First-principles data

| crystal | symmetry | theory | result |
|---|---|---|---|
| Cs2PdCl4 | P4/mmm | PBEsol | volume of the unit cell 251.7 Å³; number of atoms in the cell 7; volume per atom 35.95 Å³ |
| Ag₂P₄Pb₃Zn₂ | P3̄m1 | PBEsol | volume of the unit cell (11 atoms) 232.5 Å³; volume per atom 21.13 Å³ |